Simulation summary

Crystal  Symmetry  Theory  Conventional cell volume (Z = 1) [Å³]  Volume per atom [Å³]
Y3GaN  Pm-3m  r2SCAN+rVV10  105.5  21.10